DFT results

When tetragonal MnCuH2 in P4/mmm, #123 is calculated with r2SCAN, the ρ is 6.29 g/cm3, the E_coh is 2.82 eV/atom and the density of states at the Fermi energy is 0.202 per eV per atom.

We ran r2SCAN on trigonal HfTiCN in P3m1, #156 and found that its lowest ω_opt(Γ) (< 0 if imaginary) is 193.0 cm^-1.

We ran r²SCAN+rVV10 on orthorhombic Cs2SiAs2 in Ibam, #72 (remark: without LO-TO splitting) and found that its ω_max(Γ) is 409 cm^-1.

We ran PBE on monoclinic Eu2Zn2P3 in C2/m, #12 and found that its ρ is 6.03 g/cm3, its ΔE vs. competing phases is -3 meV per atom, its E_coh is 3.24 eV/atom and its density of states at the Fermi energy is 0.24 per eV per atom.

We ran r2SCAN on NaTlSn2 in P4/mmm and found that its net spin moment is 0.00 Bohr magnetons per atom.

We ran PET-OMAD-S (machine-learned potential) on tetragonal SnPb2S2Se in I4/mmm, #139 and found that its lowest ω_opt(Γ) (< 0 if imaginary) is 29.92 cm^-1.

Experimentally, CuBr (cubic (Td), F-43m) has a band gap of 3.08 eV (single crystal, direct). When orthorhombic copper(I) bromide in Cmcm, #63 is calculated with HSE06, the calculated direct gap Eg^dir is 1.82 eV.

We ran r2SCAN on neutral V_{Ge} (site 2 of 3) in hexagonal ordered Ge0.75Si0.25 in P-6m2, #187 (32-atom cell) and found that its mean radial displacement of the defect's first coordination shell (positive outward) is -0.138 Å and its largest displacement of a host atom is 0.385 Å.

When hexagonal Zr2SF in P6_3/mmc, #194 is calculated with PBE, the ΔEf is -1.51 eV/atom.

We ran DD-RSH-CAM with spin-orbit coupling on orthorhombic ordered RaI0.5Br1.5 in Pmn2_1, #31 and found that its calculated band gap is 5.93 eV.

When Sr2PdSe3 in Immm is calculated with TPSS, the ΔEf is -1.43 eV/atom.

We ran PBE on Sb substituting for Se (site 3 of 3) in Cd2SeTe in Cm (11.1% Sb) and found that its cell length a is 15.15 Å, its lattice parameter b is 4.551 Å, its lattice parameter c is 12.80 Å, its average nearest-neighbor distance at the 4-coordinate dopant site is 2.790 Å and its volume change per atom is 0.929 %.

We ran PBE on cubic LiCrC in F-43m, #216 and found that its calculated band gap is 0.00 eV.

When monoclinic Li2Ba2CeO5 in C2/m, #12 is calculated with r2SCAN, the average LTC at 300 K excluding isotope scattering, from r2SCAN Boltzmann transport calculations is 3.65 W/(m K) and the fractional four-phonon contribution to the inverse lifetime of heat-carrying phonons at 300 K from Boltzmann transport theory at the r2SCAN level is 9 %.

We ran optB88-vdW on an isolated sheet of monoclinic PtPdTe2Se2 in Pm, #6 (1 layer) and found that its cleavage energy Ecl is 0.60 J m⁻².

When trigonal LiBaRhF6 in P312, #149 is calculated with HSE06, the calculated band gap is 4.62 eV.